With r2SCAN, we obtain for GaCu2Li (Fm-3m) a unit cell volume of 197.1 Å³ and a number of formula units Z of 4.
With r2SCAN, we obtain for MoHf2Li10N8 (P2_1) a volume of the conventional unit cell of 414.5 Å³, a number of formula units Z of 2 and a volume per atom of 9.870 Å³.
With r2SCAN, we obtain for In5SbP2S3 (Pmm2) a volume of the conventional unit cell of 312.9 Å³, a number of formula units Z of 1 and a volume per atom of 28.45 Å³.
With r2SCAN+rVV10, we obtain for AlScP2 (I4_1/amd) a conventional cell volume (16 atoms) of 281.1 Å³.
Calculations on Ga6N2P3Sb (Pm) with r2SCAN yield a conventional cell volume of 216.6 Å³, a number of atoms in the cell of 12 and a volume per atom of 18.05 Å³.
Calculations on AlCuMo6 (Pm-3) with r2SCAN+SOC yield a cell volume V (Z = 1) of 119.1 Å³.
Calculations on Ti2PbSrO6 (R3) with r2SCAN yield a unit cell volume (hexagonal axes) of 366.9 Å³, a number of formula units Z of 3 and a volume per atom of 12.23 Å³.
Calculations on Zn6S4SeTe (P3m1) with Stillinger-Weber (force field) yield a unit cell volume (12 atoms) of 264.3 Å³ and a volume per atom of 22.02 Å³.
With LDA, we obtain for PbSi2 (C2/m) a cell volume V of 292.1 Å³, a number of formula units Z of 4 and a volume per atom of 24.34 Å³.
Calculations on Zn3HgSi21P3 (P-3m1) with r2SCAN+rVV10 yield a volume of the conventional unit cell of 1144 Å³, a number of atoms in the cell of 56 and a volume per atom of 20.43 Å³.
Calculations on AlCo6Ge6 (P6/mmm) with PBE yield a volume of the unit cell of 171.3 Å³ and a number of formula units Z of 1.
Calculations on Co2CaAs2 (P-3m1) with HSE06 yield a volume of the conventional unit cell (5 atoms) of 86.16 Å³ and a volume per atom of 17.23 Å³.